NaLiTiF6 (P312, no. 149) / r2SCAN+D3(BJ)-ATM / cell volume V: 101.2 Å³ / number of atoms in the cell: 9
AgIn2 (I4/mmm, no. 139) / AM05 / unit cell volume (Z = 2): 130.6 Å³
In4Sn4Bi3Sb (P-43m, no. 215) / PET-OMAD-S (machine-learned potential) / unit cell volume: 384.3 Å³ / number of formula units Z: 1 / volume per atom: 32.02 Å³
SbNO (P32, no. 145) / PBEsol+D3 / volume of the conventional unit cell (9 atoms): 141.9 Å³
CoAuIn4 (P4/mmm, no. 123) / r2SCAN+rVV10 / unit-cell volume (Z = 1): 126.4 Å³ / volume per atom: 21.07 Å³
ScTiInC (P-6m2) / PET-OMat-S (machine-learned potential) / unit cell volume (8 atoms): 134.5 Å³
Ca3PtPd8 (R-3m, no. 166) / r2SCAN+SOC / unit cell volume (hexagonal axes): 657.0 Å³ / number of formula units Z: 3 / volume per atom: 18.25 Å³
HfNb3Si2C6 (P3m1, no. 156) / r2SCAN / volume of the conventional unit cell (12 atoms): 158.3 Å³
TaMnIr2 (P4/mmm, no. 123) / HSEsol (remark: doubtful: it relaxed to a cell whose proportions differ from the given one's by over 8%) / unit cell volume: 58.89 Å³ / number of atoms in the cell: 4
La4BiSb3 (Pm-3m, no. 221) / PET-OMAD-S (machine-learned potential) / unit cell volume: 276.3 Å³ / number of atoms in the cell: 8
Ta4Ga3Al (Pmm2) / MACE-MPA-0 (machine-learned potential) / unit cell volume: 130.7 Å³ / number of formula units Z: 1
sodium pyrosilicate (Na6Si2O7) (P2/c, no. 13) / r2SCAN / unit cell volume (Z = 2): 387.7 Å³
indium nitride (InN) / revPBE+D3 / volume of the unit cell (Z = 2): 62.80 Å³
ScMoN3 (Ama2, no. 40) / HSE06 / unit cell volume (Z = 4): 259.3 Å³
Y3MgZn4 (P4/mmm, no. 123) / r2SCAN+rVV10 / unit-cell volume: 168.3 Å³ / number of atoms in the cell: 8
scheelite scandium vanadate / LDA / unit cell volume (Z = 4): 237.4 Å³
PdPtI4 (C2/c, no. 15) / HSE06+D3 / volume of the unit cell: 724.1 Å³ / number of atoms in the cell: 24
HfVRuNi (P4mm, no. 99) / r2SCAN / unit cell volume: 58.05 Å³ / number of atoms in the cell: 4
Ir6InAl (P4/mmm, no. 123) / PBEsol / unit cell volume: 116.8 Å³ / number of formula units Z: 1
Mg3Au2Zn (Cmmm) / r2SCAN / volume of the unit cell: 209.2 Å³ / number of atoms in the cell: 12
Co3PtNi2 (P2/m, no. 10) / EAM (force field) / conventional cell volume: 68.98 Å³ / number of formula units Z: 1 / volume per atom: 11.50 Å³
YAgCuIn (F-43m) / PBEsol / cell volume V: 304.0 Å³ / number of atoms in the cell: 16 / volume per atom: 19.00 Å³
TaRh2Ni (P4/mmm, no. 123) / r2SCAN-L / volume of the conventional unit cell: 55.83 Å³ / number of formula units Z: 1
CdCo2SiO6 (P-3m1, no. 164) / PBEsol / cell volume (10 atoms): 98.61 Å³
CaCoSi (P4/nmm, no. 129) / r2SCAN+rVV10 / unit cell volume: 112.5 Å³ / number of formula units Z: 2
Co2RhSi (P21/m, no. 11) / r2SCAN / unit cell volume (24 atoms): 282.7 Å³
Ta3TiC3Si (Cm, no. 8) / r2SCAN / volume of the unit cell (Z = 2): 218.1 Å³ / volume per atom: 13.63 Å³
TaW3S8 (Cm, no. 8) / PBE+D3(BJ) / unit cell volume: 421.2 Å³ / number of formula units Z: 2
Na2Zn2PAs (P-6m2, no. 187) / PBEsol / cell volume: 123.5 Å³ / number of formula units Z: 1 / volume per atom: 20.59 Å³
Sc3InC2 (P63/mmc, no. 194) / r2SCAN / cell volume (Z = 2): 206.5 Å³
LaPdInGa2 (F222, no. 22) / MACE-MPA-0 (machine-learned potential) / unit cell volume: 428.1 Å³ / number of atoms in the cell: 20 / volume per atom: 21.41 Å³
Cd4ZnS5 (R3m, no. 160) / optB88-vdW / volume of the conventional unit cell (hexagonal axes): 752.8 Å³ / number of formula units Z: 3